DFT results

| Formula | Symmetry | Case | Theory | Remark | Result |
|---|---|---|---|---|---|
| tetragonal AgIn2PSe2 | I-4m2 | P antisite on the Se site | HSE | - | (0/1−) acceptor level above the valence band 0.63 eV; (0/1−) acceptor level below the conduction band 0.22 eV |
| Ba3Ge6O12N2 | P-3 | - | r²SCAN | - | vibrational free energy F_vib at T = 50 K 69 meV per atom; vibrational free energy F_vib at T = 100 K 66 meV per atom; vibrational free energy F_vib at T = 200 K 54 meV per atom; vibrational free energy F_vib at T = 298 K 35 meV per atom; vibrational free energy F_vib at T = 600 K -61 meV per atom; vibrational free energy F_vib at T = 1000 K -242 meV per atom |
| cubic TiFeCoAl | F-43m | - | r2SCAN + SOC | The undoped crystal's own electrons and holes change the coefficient by 10 μV/K or more up to 10¹⁹ per cm³ at 600 K and up to 10²⁰ at 900 K, and the second set's often at heavier doping and lower temperature too. Those values hang on the gap, and on giving electrons and holes the same relaxation time. HSE06 gives these bands a gap of 1.43 eV | σ/τ at zero doping and T = 300 K 0.0025 ×10¹⁸ per Ω m s; σ/τ at zero doping and T = 600 K 0.38 ×10¹⁸ per Ω m s; σ/τ at zero doping and T = 900 K 2.4 ×10¹⁸ per Ω m s |
| TaRhIr2 | P4/mmm | - | SevenNet-l3i5 (machine-learned potential) | without LO-TO splitting | highest phonon wavenumber at q = 0 (without LO–TO splitting) 187 cm^-1 |
| triclinic Hg2SiGePAs3 | P1 | - | r²SCAN | - | crystallographic density D_x 6.569 g/cc; mean nearest-neighbour distance 2.388 Å; unit-cell parameter a 5.862 Å; unit-cell edge length b 5.891 Å; c 6.903 Å; average Hg-site bond length (4 nearest neighbors) 2.624 Å |
| BaSrGe | F-43m | - | PET-OMat-S (machine-learned potential) | - | polycrystalline shear modulus in the Voigt-Reuss-Hill approximation 9.99 GPa; Young's modulus (Voigt–Reuss–Hill average) 26.18 GPa; elastic modulus C11 50.30 GPa; elastic modulus C12 9.27 GPa; elastic modulus C44 5.90 GPa; Poisson's ratio ν_H in the Hill approximation 0.310 |
| rhombohedral Ba4AgAu2Bi | R-3m | - | r²SCAN | - | average volume per atom 36 Å^3/atom |
| perovskite-type CeRh3B | - | - | r²SCAN | - | d_NN(Rh–B) 2.10 Å; d_NN(Ce–Rh) 2.98 Å |